Simulation summary

Y4Al2O9 (P21/c) by Boltzmann equation in r2SCAN -> coherence fraction κ_C/(κ_P + κ_C) at room temperature from r2SCAN BTE calculations 32.28 %, average frequency-normalised phonon linewidth at room temperature (Boltzmann transport, r2SCAN) 2.92 %
BaAu2SnS4 (I222) by Boltzmann equation in r2SCAN+rVV10 -> coherence fraction κ_C/(κ_P + κ_C) at room temperature from r2SCAN BTE calculations 6.69 %, lattice thermal conductivity anisotropy ratio κ_max/κ_min at room temperature (BTE, r2SCAN) 2.60, lattice thermal conductivity along the least conductive direction at room temperature (BTE, r2SCAN) 0.65 W/m·K, average frequency-normalised phonon linewidth at room temperature (Boltzmann transport, r2SCAN) 2.88 %, orientation-averaged phonon thermal conductivity at room temperature from r²SCAN Boltzmann transport calculations 1.21 W/m·K
Pr4Mg5Ge6 (Cmc21) by Boltzmann equation in r2SCAN -> coherence fraction κ_C/(κ_P + κ_C) at room temperature from r2SCAN BTE calculations 5.63 %, average frequency-normalised phonon broadening at room temperature at the r2SCAN level 1.2 %
Al6Ge5 (R-3c) by Boltzmann equation in r2SCAN -> coherence fraction κ_C/(κ_P + κ_C) at room temperature from r2SCAN BTE calculations 4.26 %, lattice thermal conductivity anisotropy ratio κ_max/κ_min at room temperature (BTE, r2SCAN) 1.13, r2SCAN phonon thermal conductivity κ_ph in the direction of poorest heat conduction at room temperature 6.21 W/m·K, average frequency-normalised phonon linewidth at room temperature (Boltzmann transport, r2SCAN) 1.93 %, orientation-averaged phonon thermal conductivity at room temperature from r²SCAN Boltzmann transport calculations 6.48 W/m·K